SevenNet-0+D3(BJ) (machine-learned potential) predicts that Mo2O2Br7Cl (P1, triclinic) has a volume of the unit cell of 289.4 Å³, a number of formula units Z of 1 and a volume per atom of 24.12 Å³.